Compound; Space group; Functional; K_0 [GPa]
HfZr2Pt9; P4/mmm; r2SCAN meta-GGA; 245
PtC6N4H12Cl2; P-1; r2SCAN+rVV10; 13
strontium ye'elimite (Sr4Al6O12(SO4)); I-43m; r2SCAN meta-GGA; 91
HfTiC; P3m1; r2SCAN meta-GGA; 143